First-principles data

Formula  Space group  Theory  Formation enthalpy [eV per atom]
K2CoTlH6  Fm-3m, cubic  DFT-PBE  -0.11